Calculated properties

When Hf2Bi3Sb3 (Cm, monoclinic) is calculated with HISS, the unit cell volume is 413.9 Å³ and the number of atoms in the cell is 16.
When ordered Sn0.1Si0.4Ge0.5 (R3m, rhombohedral) is calculated with GFN1-xTB (tight binding), the cell volume (hexagonal axes, 30 atoms) is 720.0 Å³.
When In2Al (C2/c, monoclinic) is calculated with PET-MAD-S 1.6 (machine-learned potential) (remark: doubtful), the unit cell volume (12 atoms) is 276.4 Å³ and the volume per atom is 23.03 Å³.
We ran r²SCAN on δ-manganese(III) oxide and found that its unit-cell volume is 187.0 Å³ and its number of atoms in the cell is 20.
We ran GGA-PBEsol on Na2ZnSnSe4 (I-42m, tetragonal) and found that its conventional cell volume (16 atoms) is 375.0 Å³.
We ran LDA+U on BaTiP2O8 (P-3m1, trigonal) and found that its volume of the unit cell (12 atoms) is 162.1 Å³.
We ran PBE+U on RbMnMo2O8 (C2/m) and found that its unit cell volume is 450.7 Å³ and its number of formula units Z is 2.
We ran PET-MAD-S 1.6 (machine-learned potential) on CsRhS2 (R-3m, rhombohedral) and found that its unit cell volume (hexagonal axes, Z = 3) is 269.2 Å³.
When Ca2Ir2PtSi (C2/m, monoclinic) is calculated with r²SCAN, the unit cell volume is 208.8 Å³ and the number of formula units Z is 2.
When CoNiCu (P3m1, trigonal) is calculated with GGA-PBEsol, the conventional cell volume is 32.03 Å³ and the number of atoms in the cell is 3.
When ordered Sr1.5Ca1.5V2O7 (Cmmm, orthorhombic) is calculated with GGA-PBEsol, the volume of the conventional unit cell (48 atoms) is 558.6 Å³ and the volume per atom is 11.64 Å³.
When Cd3HgZn3Se7 (R3m, rhombohedral) is calculated with GGA-PBEsol, the unit cell volume (hexagonal axes, 42 atoms) is 1078 Å³ and the volume per atom is 25.68 Å³.
We ran PET-OMat-S+D3(BJ) (machine-learned potential) on AlBNAs (P-6m2, hexagonal) and found that its unit cell volume (4 atoms) is 59.48 Å³ and its volume per atom is 14.87 Å³.
When Pd5Si2 (C2/c, monoclinic) is calculated with GGA-PBEsol, the volume of the unit cell is 402.1 Å³, the number of atoms in the cell is 28 and the volume per atom is 14.36 Å³.
When KSnAlF6 (P1, triclinic) is calculated with GGA-PBEsol, the cell volume (Z = 1) is 132.2 Å³.
We ran r²SCAN on Sc5AsBi4 (Immm) and found that its unit cell volume (20 atoms) is 516.6 Å³.
We ran PBE+D3(BJ) on AgAuBr2 (P3m1, trigonal) and found that its unit cell volume (8 atoms) is 211.0 Å³ and its volume per atom is 26.37 Å³.
We ran PET-OMat-S (machine-learned potential) on Pb2Ge3SeTe4 (Imm2) and found that its unit cell volume (Z = 2) is 619.5 Å³.
When Mn2CoGe (F-43m, cubic) is calculated with MS-PBEl, the cell volume (16 atoms) is 202.6 Å³.
We ran PET-OMAD-S (machine-learned potential) on calcium carbide (CaC2) (P-1, triclinic) and found that its volume of the conventional unit cell (Z = 1) is 46.46 Å³.
When HfZrTi8Mn2 (P-1) is calculated with PET-OMat-S (machine-learned potential), the unit cell volume is 201.6 Å³ and the number of atoms in the cell is 12.
We ran r²SCAN+U on BaCd2CoF8 (P2/m, monoclinic) and found that its unit cell volume is 179.5 Å³ and its number of atoms in the cell is 12.
When SrZn3Si (I4mm, tetragonal) is calculated with HISS, the conventional cell volume is 196.1 Å³ and the number of atoms in the cell is 10.
We ran HSE on lanthanum tungsten nitride (LaWN3) (R3c, rhombohedral) and found that its cell volume V (hexagonal axes) is 384.9 Å³ and its number of atoms in the cell is 30.